We ran PBE+U on monoclinic VSbO2F2 (space group C2/c, No. 15) and found that its total magnetic moment is 0.00 μB per formula unit.
When tetragonal Hf3GeO8 (space group I-42m, No. 121) is calculated with r2SCAN, the total magnetic moment is 0.00 μB per formula unit.